Simulation summary

r2SCAN+rVV10 with HSE06 band edges gives P-4m2 AlGaAs2(100) [zincblende (110)] on Fm-3m CeO2(110) a valence band discontinuity ΔEv (positive if higher in AlGaAs2) of 2.56 eV and a conduction band discontinuity ΔEc (positive if higher in AlGaAs2) of 0.83 eV. r2SCAN+U gives rhombohedral MgWF6 in R-3 a ΔE_hull of 0.0 meV/atom and a volumetric mass density of 5.00 g/cc.